Simulation summary

sulvanite-type Cu3NbTe4 by r²SCAN → Frohlich binding (hole) 1 meV, Frohlich binding (electron) 2 meV